compound; space group; theory; result
AgIr2S4; Fd-3m; r2SCAN; "unit cell volume 1038 Å³; number of formula units Z 8"
NiCu3; P63/mmc; r2SCAN; "conventional cell volume (8 atoms) 89.20 Å³; volume per atom 11.15 Å³"
cubic ThVN3; Pm-3m, cubic; r2SCAN; unit cell volume (5 atoms) 56.95 Å³
orthorhombic La2ZnO4; Pnma, orthorhombic; r2SCAN; "conventional cell volume 481.9 Å³; number of atoms in the cell 28; volume per atom 17.21 Å³"
rhombohedral Co3Ni3CuSi14; R3, rhombohedral; r2SCAN; "cell volume V (hexagonal axes) 806.4 Å³; number of atoms in the cell 63"
orthorhombic ordered Al0.5In0.25Ga0.25Te0.75Se0.25; Immm, orthorhombic; WC; "unit cell volume 401.7 Å³; number of atoms in the cell 16; volume per atom 25.10 Å³"
SrPbTi2O6; I4mm; r²SCAN+rVV10; "unit cell volume (20 atoms) 242.4 Å³; volume per atom 12.12 Å³"
trigonal Hf2TiO6; P-3m1, trigonal; r2SCAN; "unit-cell volume 91.61 Å³; number of atoms in the cell 9"
tetragonal K2NiFeO4; I-4, tetragonal; r²SCAN+U; unit-cell volume (16 atoms) 245.1 Å³
cubic MgRhNiIn; F-43m, cubic; WC; unit cell volume (Z = 4) 242.3 Å³
hexagonal BaFe2O4; P6322, hexagonal; PBE; cell volume (14 atoms) 227.5 Å³
tetragonal In2SbSe; P4/mmm, tetragonal; r2SCAN; volume of the unit cell (4 atoms) 106.1 Å³
tetragonal BaPbSn2O6; P4/mmm, tetragonal; PBEsol; unit-cell volume (Z = 1) 137.8 Å³
monoclinic MgHfO3; C2/m, monoclinic; SevenNet-0 (machine-learned potential); "cell volume V 264.8 Å³; number of atoms in the cell 20; volume per atom 13.24 Å³"
In4NSb2As; Cm; r2SCAN; "cell volume 441.5 Å³; number of atoms in the cell 16; volume per atom 27.60 Å³"
orthorhombic K2C2O4; Pbam, orthorhombic; r2SCAN; "cell volume V 226.9 Å³; number of atoms in the cell 16"
LuCoH3; Cmcm; PBEsol; unit cell volume (20 atoms) 165.2 Å³
trigonal HfZr2S6; P-31m, trigonal; r²SCAN+rVV10; unit cell volume (9 atoms) 203.9 Å³
tetragonal MoAu4; I4/m, tetragonal; PET-OMat-S (machine-learned potential); volume of the unit cell (Z = 2) 174.5 Å³
trigonal Cs2ScLuS4; P-3m1, trigonal; TM; unit cell volume (Z = 1) 209.8 Å³
RbNaMg2F6; P4/mmm; PBEsol; "volume of the unit cell 125.8 Å³; number of formula units Z 1; volume per atom 12.58 Å³"
tetragonal Fe2P; I4/mcm, tetragonal; MACE-MPA-0 (machine-learned potential); conventional cell volume (12 atoms) 129.0 Å³
monoclinic ordered Al0.5In1.5NAs; Pm, monoclinic; PBE; unit cell volume (8 atoms) 160.9 Å³
orthorhombic Nb3TiO8; Cmmm, orthorhombic; MACE-MPA-0 (machine-learned potential); "unit cell volume 284.5 Å³; number of formula units Z 2"